Calculated properties

We ran RPA@r²SCAN on Cr2TaMoC4 (Pmm2) (Pmm2 order with 67% unlike pairs) and found that its energy difference ΔE with respect to the Pmm2 arrangement having 44% dissimilar-atom pairs is -21.13 meV/atom.